r2SCAN predicts that FeCoAg2 [P4mm, no. 99] (remark: the magnetic order is undecided) has a max. atomic moment of 3.13 Bohr magnetons, a magnetization of 0.00 T, a magnitude of the spin polarization at the Fermi level of 0.00 % and an energy advantage of parallel spin alignment over the best alternative arrangement of -3 meV per magnetic atom.